Simulation summary

double perovskite La$_2$ZnPtO$_6$, Eu-for-La substitution (EuLa) / DD-RSH-CAM / (0/-1) acceptor level above the valence band: 4.03 eV / (0/-1) acceptor level below the conduction band: 0.23 eV
AlN (aluminum nitride), Be-for-Al substitution complexed with an Al-site vacancy (BeAl–VAl) / hybrid DFT (HSE06) (remark: Be_Al–v_Al(+1) can rearrange into a lower defect; the host may rearrange around Be_Al–v_Al(+1); Be_Al–v_Al can rearrange into a lower defect) / (+1/0) donor level above the valence band: 1.49 eV / (+1/0) donor level below the conduction band: 4.11 eV
hexagonal Cs$_3$B$_6$H$_{12}$Se$_4$Br (P6$_3$mc), Br antisite on the Se site (BrSe), 2b site (1/3, 2/3, 0.28) / r2SCAN with HSE06 band edges / (+1/-1) transition level above the valence band: 2.13 eV / (+1/-1) transition level below the conduction band: 3.49 eV
monoclinic Sr$_2$NbN$_3$ (C2/c), native Sr interstitial (Sr$_{i}$) / r2SCAN with HSE06 band edges (remark: further charges may be stable) / (+2/+1) double donor level above the valence band: 2.29 eV / (+2/+1) double donor level below the conduction band: 1.07 eV / (+1/0) donor level above the valence band: 2.60 eV
monoclinic Cd$_2$Sn$_2$AsP$_3$ (C2), O-for-P substitution (OP), crystallographic site 2b, atomic coordinates (0, 0.75, 0.5) / hybrid DFT (HSE06) (remark: further charges may be stable) / (+1/-1) transition level above the valence band: 0.80 eV / (+1/-1) transition level below the conduction band: 0.16 eV
tetragonal Nd$_{10}$S$_{19}$ (P4$_2$/n), Cl-for-S substitution (ClS), 2a site at (0.25, 0.25, 0.25) / r2SCAN with HSE06 band edges (remark: 4f levels left out) / (+1/0) donor level above the valence band: 1.17 eV / (+1/0) donor level below the conduction band: 0.02 eV
cubic Mg$_6$GeO$_8$ (Fm$\bar{3}$m), N-for-O substitution (NO), 24e site (0.23, 0, 0) / hybrid DFT (HSE06) / (0/-1) acceptor level above the valence band: 2.58 eV / (0/-1) acceptor level below the conduction band: 3.60 eV
orthorhombic Cd$_2$BeO$_3$ (Cmc2$_1$), H in an interstitial position (H$_{i}$) / hybrid DFT (HSE06) / (+1/0) donor level above the valence band: 2.12 eV / (+1/0) donor level below the conduction band: 0.03 eV
Sr2CaBN3 (P4/mmm), Sr vacancy / hybrid DFT (HSE06) (remark: further charges may be stable) / (-1/-2) double acceptor level above the valence band: 0.17 eV / (-1/-2) double acceptor level below the conduction band: 1.53 eV
monoclinic Ca$_2$P$_2$S$_6$ (P2$_1$/c), Cl-for-S substitution (ClS), 4e site (0.08, 0.19, 0.93) / r2SCAN with HSE06 band edges (remark: further charges may be stable) / (0/-1) acceptor level above the valence band: 2.24 eV / (0/-1) acceptor level below the conduction band: 1.98 eV
RhSF (P3m1), Rh vacancy / r2SCAN+rVV10 with HSE06 band edges / (-1/-2) double acceptor level above the valence band: 1.95 eV / (-1/-2) double acceptor level below the conduction band: 0.10 eV
CaZrV2O8 (I-4m2), Al on Zr's site / r2SCAN with HSE06 band edges / (0/-1) acceptor level above the valence band: 1.04 eV / (0/-1) acceptor level below the conduction band: 2.94 eV
hexagonal SrSnSi$_3$O$_9$ (P$\bar{6}$c2), O-site vacancy (VO), Wyckoff site 6k, x = 0.42, y = 0.29, z = 0.25 / DD-RSH-CAM (remark: further charges may be stable) / (+2/0) transition level above the valence band: 4.52 eV / (+2/0) transition level below the conduction band: 3.78 eV
YAG (Y3Al5O12) (Ia-3d), interstitial O / hybrid DFT (HSE06) / (+2/+1) double donor level above the valence band: 0.06 eV / (+2/+1) double donor level below the conduction band: 6.25 eV / (+1/0) donor level above the valence band: 1.01 eV / (+1/0) donor level below the conduction band: 5.30 eV / (0/-2) transition level above the valence band: 3.57 eV / (0/-2) transition level below the conduction band: 2.74 eV
HfZrO$_4$ (HZO) (Pc), La-for-Hf substitution complexed with a Mg-for-Hf substitution (LaHf–MgHf), ordered arrangement of the alloy atoms / PBE0 (remark: the host may rearrange around La_Hf–Mg_Hf(+1)) / (+1/0) donor level above the valence band: 0.95 eV
tetragonal Mg$_4$TeSe$_2$S (P$\bar{4}$m2), Tm-for-Mg substitution (TmMg), 2g site at (0, 0.5, 0.61) / r2SCAN+rVV10 with HSE06 band edges (remark: further charges may be stable; 4f levels left out) / (+1/0) donor level above the valence band: 2.28 eV / (+1/0) donor level below the conduction band: 0.58 eV